DFT results

r2SCAN+rVV10 run on ThLi2N2 (space group #147) finished: unit cell volume = 194.1 Å³, number of formula units Z = 3
HSE06 run on lead difluoride (space group #186) finished: unit cell volume = 105.7 Å³, number of atoms in the cell = 6
PBEsol run on Ga3InAs3Sb (space group Cm) finished: unit cell volume = 408.4 Å³, number of formula units Z = 2, volume per atom = 25.52 Å³
r2SCAN run on CaCoNiPb2 (space group P42/mmc) finished: volume of the unit cell (Z = 2) = 223.6 Å³
vdW-DF-cx run on VRbN2 (space group #122) finished: cell volume (Z = 4) = 272.4 Å³, volume per atom = 17.03 Å³
optB86b-vdW run on PtTe (space group R-3m) finished: unit cell volume (hexagonal axes) = 277.9 Å³, number of atoms in the cell = 12, volume per atom = 23.16 Å³
SevenNet-0 (machine-learned potential) run on Al2Cu3Ta (space group #194) finished: conventional cell volume (12 atoms) = 166.4 Å³, volume per atom = 13.87 Å³
PET-MAD-S 1.6 (machine-learned potential) run on zinc selenogallate (space group #40) finished: cell volume = 681.0 Å³, number of formula units Z = 4